When orthorhombic Y$_2$BiIrO$_8$ (space group #65) is calculated with r²SCAN, the 5d-projected electron count per Ir site in the occupied bands is 6.2, the iridium 5d band centre (filled states only, valence band top at zero) is -4.21 eV, the 2p-projected electron count per O site in the occupied bands is 4.9 and the oxygen 2p band centre (filled states only, valence band top at zero) is -2.86 eV.
When orthorhombic LaMgGa (space group #62) is calculated with r²SCAN, the 5d-projected electron count per La site in the occupied bands is 2.6, the occupied La 5d band centre relative to E$_F$ is -1.71 eV, the 4f-projected electron count per La site in the occupied bands is 0.1, the occupied La 4f band centre relative to E$_F$ is -0.92 eV, the 4s-projected electron count per Ga site in the occupied bands is 1.3 and the occupied Ga 4s band centre relative to E$_F$ is -5.75 eV.
When monoclinic Li$_2$YScS$_4$ (space group #10) is calculated with r²SCAN, the 4d-projected electron count per Y site in the occupied bands is 1.8, the 3d-projected electron count per Sc site in the occupied bands is 1.6, the 3p-projected electron count per S site in the occupied bands is 4.9 and the sulfur 3p band centre (filled states only, valence band top at zero) is -1.90 eV.
We ran r²SCAN on monoclinic Pt$_4$Ge$_2$Bi$_3$ (space group #12) and found that its 5d-projected electron count per Pt site in the occupied bands is 9.0, its occupied Pt 5d band centre relative to E$_F$ is -3.51 eV, its 4s-projected electron count per Ge site in the occupied bands is 1.6, its occupied Ge 4s band centre relative to E$_F$ is -8.96 eV, its 4p-projected electron count per Ge site in the occupied bands is 2.7 and its occupied Ge 4p band centre relative to E$_F$ is -4.30 eV.
When tetragonal Mn$_2$FeZnC (space group #123) is calculated with r²SCAN, the 3d-projected electron count per Mn site in the occupied bands is 5.6, the occupied Mn 3d band centre relative to E$_F$ is -2.71 eV, the 3d-projected electron count per Fe site in the occupied bands is 6.7, the occupied Fe 3d band centre relative to E$_F$ is -2.49 eV, the 3d-projected electron count per Zn site in the occupied bands is 10 and the occupied Zn 3d band centre relative to E$_F$ is -7.24 eV.
When La2Rh4BiSb3 (space group P-4m2) is calculated with r²SCAN, the 6s-projected electron count per Bi site in the occupied bands is 1.7, the occupied Bi 6s band centre relative to E$_F$ is -11.64 eV, the 6p-projected electron count per Bi site in the occupied bands is 3.1, the occupied Bi 6p band centre relative to E$_F$ is -3.84 eV, the 5s-projected electron count per Sb site in the occupied bands is 1.5 and the occupied Sb 5s band centre relative to E$_F$ is -10.16 eV.
When hexagonal Ca$_6$CuSb$_2$ (space group #189) is calculated with r2SCAN+rVV10, the 3d-projected electron count per Cu site in the occupied bands is 9.8, the occupied Cu 3d band centre relative to E$_F$ is -2.63 eV, the 5s-projected electron count per Sb site in the occupied bands is 1.8, the occupied Sb 5s band centre relative to E$_F$ is -9.39 eV, the 5p-projected electron count per Sb site in the occupied bands is 5.0 and the occupied Sb 5p band centre relative to E$_F$ is -2.55 eV.
We ran r2SCAN+rVV10 on orthorhombic BaBr2 (space group Pnma) and found that its 5p-projected electron count per Ba site in the occupied bands is 6.0, its barium 5p band centre (filled states only, valence band top at zero) is -11.18 eV, its 4p-projected electron count per Br site in the occupied bands is 5.8 and its bromine 4p band centre (filled states only, valence band top at zero) is -1.13 eV.
We ran r²SCAN on cubic HfFe$_4$Sn (space group #216) and found that its 5d-projected electron count per Hf site in the occupied bands is 3.3, its occupied Hf 5d band centre relative to E$_F$ is -2.40 eV, its 3d-projected electron count per Fe site in the occupied bands is 6.7, its occupied Fe 3d band centre relative to E$_F$ is -2.43 eV, its 5s-projected electron count per Sn site in the occupied bands is 1.4 and its occupied Sn 5s band centre relative to E$_F$ is -8.41 eV.
When KMnP4O12 (space group C2/m) is calculated with r2SCAN+U, the 2p-projected electron count per O site in the occupied bands is 5.0 and the oxygen 2p band centre (filled states only, valence band top at zero) is -3.48 eV.
We ran r²SCAN on cubic Ni$_2$PdTe$_4$ (space group #227) and found that its 3d-projected electron count per Ni site in the occupied bands is 8.8, its occupied Ni 3d band centre relative to E$_F$ is -2.61 eV, its 4d-projected electron count per Pd site in the occupied bands is 9.3, its occupied Pd 4d band centre relative to E$_F$ is -3.20 eV, its 5s-projected electron count per Te site in the occupied bands is 1.9 and its occupied Te 5s band centre relative to E$_F$ is -12.03 eV.
When orthorhombic titanium diarsenide (TiAs$_2$) (space group #58) is calculated with r²SCAN, the 3d-projected electron count per Ti site in the occupied bands is 3.0, the occupied Ti 3d band centre relative to E$_F$ is -2.40 eV, the 4s-projected electron count per As site in the occupied bands is 1.7, the occupied As 4s band centre relative to E$_F$ is -11.39 eV, the 4p-projected electron count per As site in the occupied bands is 3.5 and the occupied As 4p band centre relative to E$_F$ is -3.86 eV.
When monoclinic Tl$_2$NdTbSe$_4$ (space group #10) is calculated with r2SCAN+rVV10, the 6s-projected electron count per Tl site in the occupied bands is 1.9, the thallium 6s band centre (filled states only, valence band top at zero) is -4.91 eV, the 6p-projected electron count per Tl site in the occupied bands is 0.9, the 5d-projected electron count per Nd site in the occupied bands is 1.8, the 5d-projected electron count per Tb site in the occupied bands is 1.8 and the 4p-projected electron count per Se site in the occupied bands is 4.6.
We ran r²SCAN on tetragonal YAu$_4$Al$_3$ (space group #123) and found that its 4d-projected electron count per Y site in the occupied bands is 2.0, its occupied Y 4d band centre relative to E$_F$ is -2.41 eV, its 5d-projected electron count per Au site in the occupied bands is 9.6, its occupied Au 5d band centre relative to E$_F$ is -5.33 eV, its 3p-projected electron count per Al site in the occupied bands is 2.5 and its occupied Al 3p band centre relative to E$_F$ is -3.61 eV.
When trigonal KLiBiF6 (space group P-31c) is calculated with r²SCAN, the 2p-projected electron count per F site in the occupied bands is 5.6 and the fluorine 2p band centre (filled states only, valence band top at zero) is -3.34 eV.
When tetragonal La$_2$Ir$_3$PtGa$_4$ (space group #115) is calculated with r²SCAN, the 5d-projected electron count per Pt site in the occupied bands is 8.9, the occupied Pt 5d band centre relative to E$_F$ is -3.84 eV, the 4s-projected electron count per Ga site in the occupied bands is 1.1, the occupied Ga 4s band centre relative to E$_F$ is -7.08 eV, the 4p-projected electron count per Ga site in the occupied bands is 2.1 and the occupied Ga 4p band centre relative to E$_F$ is -3.47 eV.
When CsTl2IF2 (space group P21/m) is calculated with r2SCAN+rVV10, the 5p-projected electron count per Cs site in the occupied bands is 5.9, the cesium 5p band centre (filled states only, valence band top at zero) is -6.81 eV, the 6s-projected electron count per Tl site in the occupied bands is 1.8, the thallium 6s band centre (filled states only, valence band top at zero) is -3.26 eV, the 6p-projected electron count per Tl site in the occupied bands is 0.7 and the thallium 6p band centre (filled states only, valence band top at zero) is -2.76 eV.
When monoclinic LiTi$_2$O$_4$ (space group #10) is calculated with r2SCAN+U, the 3d-projected electron count per Ti site in the occupied bands is 2.0, the occupied Ti 3d band centre relative to E$_F$ is -5.31 eV, the 2p-projected electron count per O site in the occupied bands is 5.0 and the occupied O 2p band centre relative to E$_F$ is -5.60 eV.
When Zr3Pt2AuZn3 (space group P-62m) is calculated with r²SCAN, the 4d-projected electron count per Zr site in the occupied bands is 3.2, the occupied Zr 4d band centre relative to E$_F$ is -2.53 eV, the 5d-projected electron count per Pt site in the occupied bands is 8.9, the occupied Pt 5d band centre relative to E$_F$ is -4.11 eV, the 5d-projected electron count per Au site in the occupied bands is 9.6 and the occupied Au 5d band centre relative to E$_F$ is -5.33 eV.
When Sr8Rh2Pd (space group P-1) is calculated with r²SCAN, the 4d-projected electron count per Rh site in the occupied bands is 9.0, the occupied Rh 4d band centre relative to E$_F$ is -1.63 eV, the 4d-projected electron count per Pd site in the occupied bands is 9.8 and the occupied Pd 4d band centre relative to E$_F$ is -2.87 eV.
We ran r²SCAN on HfRhPt (space group P63/mmc) and found that its 5d-projected electron count per Hf site in the occupied bands is 2.8, its occupied Hf 5d band centre relative to E$_F$ is -3.46 eV, its 4d-projected electron count per Rh site in the occupied bands is 8.4, its occupied Rh 4d band centre relative to E$_F$ is -2.80 eV, its 5d-projected electron count per Pt site in the occupied bands is 8.9 and its occupied Pt 5d band centre relative to E$_F$ is -3.79 eV.
When cubic TiCo$_4$Zn (space group #216) is calculated with r²SCAN, the 3d-projected electron count per Ti site in the occupied bands is 3.0, the occupied Ti 3d band centre relative to E$_F$ is -2.26 eV, the 3d-projected electron count per Co site in the occupied bands is 7.8, the occupied Co 3d band centre relative to E$_F$ is -2.90 eV, the 3d-projected electron count per Zn site in the occupied bands is 10 and the occupied Zn 3d band centre relative to E$_F$ is -7.45 eV.
When tetragonal CaLa$_5$Zn$_4$ (space group #123) is calculated with r²SCAN, the 5d-projected electron count per La site in the occupied bands is 2.7, the occupied La 5d band centre relative to E$_F$ is -1.39 eV, the 4f-projected electron count per La site in the occupied bands is 0.1, the occupied La 4f band centre relative to E$_F$ is -0.88 eV, the 3d-projected electron count per Zn site in the occupied bands is 9.9 and the occupied Zn 3d band centre relative to E$_F$ is -7.15 eV.
We ran r²SCAN on orthorhombic Sc$_6$AgC$_4$ (space group #63) and found that its 3d-projected electron count per Sc site in the occupied bands is 1.7, its 4d-projected electron count per Ag site in the occupied bands is 9.8, its occupied Ag 4d band centre relative to E$_F$ is -5.58 eV, its 2p-projected electron count per C site in the occupied bands is 3.5 and its occupied C 2p band centre relative to E$_F$ is -1.60 eV.
When orthorhombic SrCu$_2$GeS$_4$ (space group #31) is calculated with r²SCAN, the 3d-projected electron count per Cu site in the occupied bands is 9.8, the copper 3d band centre (filled states only, valence band top at zero) is -1.77 eV, the 4s-projected electron count per Ge site in the occupied bands is 1.2, the germanium 4s band centre (filled states only, valence band top at zero) is -10.90 eV, the 4p-projected electron count per Ge site in the occupied bands is 2.2 and the 3p-projected electron count per S site in the occupied bands is 4.9.
We ran r2SCAN+rVV10 on triclinic C$_{14}$H$_{20}$N$_2$O$_2$S (space group #2) and found that its 2p-projected electron count per C site in the occupied bands is 3.0, its carbon 2p band centre (filled states only, valence band top at zero) is -4.64 eV, its 1s-projected electron count per H site in the occupied bands is 0.7, its hydrogen 1s band centre (filled states only, valence band top at zero) is -5.50 eV, its 2p-projected electron count per O site in the occupied bands is 4.8 and its oxygen 2p band centre (filled states only, valence band top at zero) is -3.21 eV.
We ran r²SCAN on monoclinic BaMgB2O5 (space group C2) and found that its 5p-projected electron count per Ba site in the occupied bands is 5.9, its barium 5p band centre (filled states only, valence band top at zero) is -10.16 eV, its 2p-projected electron count per B site in the occupied bands is 1.1, its boron 2p band centre (filled states only, valence band top at zero) is -4.18 eV, its 2p-projected electron count per O site in the occupied bands is 5.1 and its oxygen 2p band centre (filled states only, valence band top at zero) is -2.41 eV.
We ran r²SCAN on hexagonal LaAg$_3$Al$_2$ (space group #191) and found that its 5d-projected electron count per La site in the occupied bands is 2.3, its occupied La 5d band centre relative to E$_F$ is -1.96 eV, its 4f-projected electron count per La site in the occupied bands is 0.1, its occupied La 4f band centre relative to E$_F$ is -1.87 eV, its 4d-projected electron count per Ag site in the occupied bands is 9.7 and its occupied Ag 4d band centre relative to E$_F$ is -5.34 eV.
When Li2CuAs (space group P63/mmc) is calculated with r²SCAN, the 3d-projected electron count per Cu site in the occupied bands is 9.8, the occupied Cu 3d band centre relative to E$_F$ is -3.26 eV, the 4s-projected electron count per As site in the occupied bands is 1.6, the occupied As 4s band centre relative to E$_F$ is -11.75 eV, the 4p-projected electron count per As site in the occupied bands is 4.7 and the occupied As 4p band centre relative to E$_F$ is -3.56 eV.
We ran r²SCAN on Sm-type holmium and found that its 5d-projected electron count per Ho site in the occupied bands is 2.1 and its occupied Ho 5d band centre relative to E$_F$ is -1.08 eV.
When cubic MnNiRuGe (space group #216) is calculated with r²SCAN, the 4s-projected electron count per Ge site in the occupied bands is 1.4, the occupied Ge 4s band centre relative to E$_F$ is -10.34 eV, the 4p-projected electron count per Ge site in the occupied bands is 3.1 and the occupied Ge 4p band centre relative to E$_F$ is -4.93 eV.
When monoclinic La$_2$Ru$_2$Sn (space group #15) is calculated with r²SCAN, the 5d-projected electron count per La site in the occupied bands is 2.1, the occupied La 5d band centre relative to E$_F$ is -2.13 eV, the 4f-projected electron count per La site in the occupied bands is 0.2, the occupied La 4f band centre relative to E$_F$ is -1.52 eV, the 4d-projected electron count per Ru site in the occupied bands is 7.4 and the occupied Ru 4d band centre relative to E$_F$ is -1.99 eV.